First-principles data

formula & symmetry & functional & cell volume V (12 atoms) [Å³] \\
\hline
monoclinic ZnTeO₄ & P2₁/c & hybrid DFT (HSE06) & 135.7 \\